DFT results

Task: estimate the HSE06 hybrid DFT result for orthorhombic CoTeI (#59) (+0.8% uniaxial strain along [100]).
Answer: D(E) averaged from about 0.2 eV below to about 0.2 eV above EF 0.204 states/eV per atom

Task: estimate the WC result for orthorhombic CaLaAuCu (#38) (on the lattice of CaLaPdCu).
Answer: D(E) averaged from about 0.2 eV below to about 0.2 eV above EF 0.742 states/eV per atom and mean Fermi speed 3.505 10⁵ m/s

Task: estimate the HSE06 hybrid DFT result for MgTi2Ta (Cmmm) (on the lattice of MgSc2Ta).
Answer: D(E) averaged from about 0.2 eV below to about 0.2 eV above EF 0.484 states/eV per atom and mean Fermi speed 3.508 10⁵ m/s

Task: estimate the r2SCAN+rVV10 result for cubic YAu2Al (#225) (on the lattice of ZrAu2Al).
Answer: D(E) averaged from about 0.2 eV below to about 0.2 eV above EF 0.379 states/eV per atom and mean Fermi speed 8.351 10⁵ m/s

Task: estimate the rSCAN result for Ta2Au (Fmmm).
Answer: D(E) averaged from about 0.2 eV below to about 0.2 eV above EF 0.608 states/eV per atom and mean Fermi speed 5.406 10⁵ m/s

Task: estimate the optPBE-vdW result for tetragonal Cu4Rh (#87).
Answer: D(E) averaged from about 0.2 eV below to about 0.2 eV above EF 0.480 states/eV per atom

Q: What does DFT-LDA give for orthorhombic IrCo2PdSi4 (#47)?
A: The D(E) averaged from about 0.2 eV below to about 0.2 eV above EF is 0.559 states/eV per atom.

Q: What does optB88-vdW give for hexagonal TaCu3 (#187)?
A: The D(E) averaged from about 0.2 eV below to about 0.2 eV above EF is 0.505 states/eV per atom and the mean Fermi speed is 5.680 10⁵ m/s.

Task: estimate the r2SCAN meta-GGA result for NbMoN2 (R-3m) (at 9 GPa).
Answer: D(E) averaged from about 0.2 eV below to about 0.2 eV above EF 0.643 states/eV per atom and mean Fermi speed 5.472 10⁵ m/s

Task: estimate the DFT-LDA result for tetragonal Ti2NiAu (#99).
Answer: D(E) averaged from about 0.2 eV below to about 0.2 eV above EF 0.771 states/eV per atom and mean Fermi speed 2.867 10⁵ m/s

Q: What does HSE06 hybrid DFT give for tetragonal ordered In0.5Ga0.5As0.5Sb0.5 (#99)?
A: The D(E) averaged from about 0.2 eV below to about 0.2 eV above EF is 0.314 states/eV per atom and the mean Fermi speed is 9.159 10⁵ m/s.

Q: What does mBEEF give for cubic ScIr2Al (#225)?
A: The D(E) averaged from about 0.2 eV below to about 0.2 eV above EF is 0.066 states/eV per atom.

Q: What does rMS-RPBEl give for tetragonal MoPdNi2Ge2 (#99)?
A: The D(E) averaged from about 0.2 eV below to about 0.2 eV above EF is 0.826 states/eV per atom.

Task: estimate the EV93 result for hexagonal PbAgBi (#186) (on the lattice of CdAgBi).
Answer: D(E) averaged from about 0.2 eV below to about 0.2 eV above EF 0.345 states/eV per atom

Task: estimate the vdW-DF3-opt2 result for PtCoO2 (R-3m) (at 10 GPa).
Answer: D(E) averaged from about 0.2 eV below to about 0.2 eV above EF 0.140 states/eV per atom

Q: What does GGA-PBEsol give for tetragonal Zr2VW3 (#123)?
A: The D(E) averaged from about 0.2 eV below to about 0.2 eV above EF is 1.315 states/eV per atom, the arithmetic mean of the Voigt and Reuss shear moduli is 38.89 GPa, the Young's modulus (Voigt–Reuss–Hill average) is 109.2 GPa, the elastic stiffness constant C11 is 249.9 GPa, the elastic stiffness constant C12 is 171.7 GPa and the elastic stiffness constant C13 is 154.8 GPa.

Task: estimate the r2SCAN meta-GGA result for the (100) surface of Sr2Cu2Zn (Immm) (6.3 Å film).
Answer: D(E) averaged from about 0.2 eV below to about 0.2 eV above EF 0.635 states/eV per atom

Q: What does r2SCAN meta-GGA give for the (100) surface of Hf2Si (I4/mcm) (13.0 Å film)?
A: The D(E) averaged from about 0.2 eV below to about 0.2 eV above EF is 0.556 states/eV per atom.

Q: What does HSEsol+SOC give for tetragonal RuPt2Ni2Al5 (#99)?
A: The D(E) averaged from about 0.2 eV below to about 0.2 eV above EF is 0.265 states/eV per atom.

Q: What does DFT-LDA give for tetragonal CaNiSi (#129)?
A: The D(E) averaged from about 0.2 eV below to about 0.2 eV above EF is 0.643 states/eV per atom.

Task: estimate the r2SCAN meta-GGA result for a tetragonal TiMnAl2(110) slab (#123) (5.9 Å film).
Answer: D(E) averaged from about 0.2 eV below to about 0.2 eV above EF 0.640 states/eV per atom, spin polarisation in the vicinity of the Fermi level -16.96 % and largest atomic spin magnetic moment 3.919 μ_B

Q: What does WC give for orthorhombic MnFe2 (#63) (+2.4% biaxial strain in the (100) plane)?
A: The D(E) averaged from about 0.2 eV below to about 0.2 eV above EF is 1.260 states/eV per atom.

Q: What does OFR2 give for Nb3MoCo2Cu2 (P4mm)?
A: The D(E) averaged from about 0.2 eV below to about 0.2 eV above EF is 1.007 states/eV per atom.

Task: estimate the v2-sregTM result for cubic Sc2Ni6B (#225) (remark: doubtful: the average over energy may be far from the value at the Fermi level itself, and can even change the other way).
Answer: D(E) averaged from about 0.2 eV below to about 0.2 eV above EF 0.702 states/eV per atom

Q: What does r2SCAN meta-GGA give for Mg4TiAg5 (P4/mmm)?
A: The D(E) averaged from about 0.2 eV below to about 0.2 eV above EF is 0.405 states/eV per atom, the spin polarisation in the vicinity of the Fermi level is 10.21 % and the largest atomic spin magnetic moment is 0.845 μ_B.

Task: estimate the HSE06 hybrid DFT result for WMo (P21/m).
Answer: D(E) averaged from about 0.2 eV below to about 0.2 eV above EF 0.396 states/eV per atom and mean Fermi speed 8.322 10⁵ m/s

Q: What does DFT-LDA give for tetragonal Nb4N3?
A: The D(E) averaged from about 0.2 eV below to about 0.2 eV above EF is 0.400 states/eV per atom.

Q: What does optB88-vdW give for tetragonal TaNbMoRh (#99)?
A: The D(E) averaged from about 0.2 eV below to about 0.2 eV above EF is 0.772 states/eV per atom and the mean Fermi speed is 3.862 10⁵ m/s.

Q: What does GGA-PBEsol give for a tetragonal RhPd2Cu5(100) slab (#139) (9.5 Å film)?
A: The D(E) averaged from about 0.2 eV below to about 0.2 eV above EF is 0.984 states/eV per atom.

Task: estimate the rVV10 result for cubic Cu2MnGa (#225).
Answer: D(E) averaged from about 0.2 eV below to about 0.2 eV above EF 0.348 states/eV per atom, mean Fermi speed 7.284 10⁵ m/s, spin polarisation in the vicinity of the Fermi level -0.82 % and largest atomic spin magnetic moment 3.461 μ_B

Task: estimate the r2SCAN meta-GGA result for rhombohedral Zn2AgB (#160).
Answer: D(E) averaged from about 0.2 eV below to about 0.2 eV above EF 0.210 states/eV per atom, mean Fermi speed 9.588 10⁵ m/s, direction-averaged ωp 7.725 eV, ab-plane unscreened plasma frequency 8.217 eV, unscreened plasma frequency along c 6.631 eV and product of resistivity and electron mean free path, averaged over directions 9.783 10⁻¹⁶ Ω m²

Task: estimate the HSE06 hybrid DFT result for orthorhombic BaNiGa2 (#63) (+1.12% shear strain between [001] and [010]).
Answer: D(E) averaged from about 0.2 eV below to about 0.2 eV above EF 0.431 states/eV per atom, strain energy Es 0.195 meV per atom and shear stress 0.237 GPa